First-principles data

Within PET-OMAD-S (machine-learned potential), Cl5 K4 Na1 (Immm, no. 71) is found to have a cell volume V of 575.2 Å³, a number of formula units Z of 2 and a volume per atom of 28.76 Å³.